First-principles data

| Formula | Symmetry | Method | Calculated bandgap energy [eV] |
|---|---|---|---|
| KCoMnCl5 | C2/c | hybrid DFT (HSE06) | 4.21 |
| Cl₆Cs₂S | Fm3̄m, #225 | DD-r²SCANH | 4.01 |
| AuBiCsRb | Ama2, #40 | GAM | 0.67 |
| Al₅In | P4/mmm, #123 | DFT (LDA) | 0.00 |
| GeO₈Zr₃ | I4̄2m, #121 | hybrid DFT (HSE06) | 5.72 |
| FeSeS | P213 | hybrid DFT (HSE06) | 1.84 |
| C26H32N2O2 | P1 | hybrid DFT (HSE06) | 3.25 |
| HfO₁₂Y₄Zr₂ | P1̄, #2 | hybrid DFT (HSE06) | 5.79 |